Computed values

Within r2SCAN, AsZr$_2$ (I4/mmm) is found to have an interband ε2 (0.5 eV) of 72, an interband ε2 (0.75 eV) of 39, an interband ε2 (1 eV) of 35, an interband ε2 (1.25 eV) of 29, an interband ε2 (1.5 eV) of 27 and an interband ε2 (2 eV) of 19.
Zr3NiIr2InGa2 (Amm2) was studied in r2SCAN, where its interband ε2 (0.5 eV) equals 38, its interband ε2 (0.75 eV) equals 22, its interband ε2 (1 eV) equals 19, its interband ε2 (1.25 eV) equals 35, its interband ε2 (1.5 eV) equals 30 and its interband ε2 (2 eV) equals 24.
Within r2SCAN+rVV10, Ba2GaGeAs (P21/m) is found to have an interband ε2 (3 eV) of 9.5 and an interband ε2 (5 eV) of 6.5.
Within r2SCAN, Zr4SnN2S (P-6m2) is found to have an interband ε2 (0.5 eV) of 39, an interband ε2 (0.75 eV) of 43, an interband ε2 (1 eV) of 34, an interband ε2 (1.25 eV) of 27, an interband ε2 (1.5 eV) of 21 and an interband ε2 (2 eV) of 18.
Ag$_9$Ba$_3$Ga$_2$ (Immm) was studied in r2SCAN, where its interband ε2 (3 eV) equals 5.1 and its interband ε2 (5 eV) equals 4.3.
Within r2SCAN, WNiRhPt (I-4m2) is found to have an interband ε2 (3 eV) of 41 and an interband ε2 (5 eV) of 8.7.
Within r2SCAN, Pd$_5$PtSc$_4$ (C2/m) is found to have an interband ε2 (3 eV) of 9.4 and an interband ε2 (5 eV) of 13.
GaInLaSn (Pmmm) was studied in r2SCAN, where its interband ε2 (0.5 eV) equals 83, its interband ε2 (0.75 eV) equals 50, its interband ε2 (1 eV) equals 40, its interband ε2 (1.25 eV) equals 40, its interband ε2 (1.5 eV) equals 36 and its interband ε2 (2 eV) equals 22.
Within r2SCAN, Ge$_3$Ir$_2$Lu$_3$ (Cmcm) is found to have an interband ε2 (3 eV) of 14 and an interband ε2 (5 eV) of 9.7.
Pt$_2$Sc$_2$Zn (P4/mbm) was studied in r2SCAN, where its interband ε2 (0.5 eV) equals 94, its interband ε2 (0.75 eV) equals 55, its interband ε2 (1 eV) equals 38, its interband ε2 (1.25 eV) equals 28, its interband ε2 (1.5 eV) equals 20 and its interband ε2 (2 eV) equals 17.
Within r2SCAN+rVV10, Pd2ZrSe3 (P21/m) is found to have an interband ε2 (3 eV) of 11 and an interband ε2 (5 eV) of 6.4.
Within r2SCAN, DyPd2Ge2 (#139) is found to have an interband ε2 (0.5 eV) of 36, an interband ε2 (0.75 eV) of 34, an interband ε2 (1 eV) of 25, an interband ε2 (1.25 eV) of 18, an interband ε2 (1.5 eV) of 14 and an interband ε2 (2 eV) of 9.6.